First-principles data

crystal	space group	method	result
Na2CaAu3As3	R-3c	r2SCAN	unit cell volume (hexagonal axes, 54 atoms) 1223 Å³
rhombohedral Hg₂SSe	R3̄m	MACE-MPA-0 (machine-learned potential)	unit cell volume (hexagonal axes) 279.1 Å³; number of formula units Z 3
W3O8	Pbam	r2SCAN	unit cell volume (44 atoms) 551.3 Å³
Mn4CrS5	I-4	r²SCAN+rVV10	unit cell volume (20 atoms) 413.2 Å³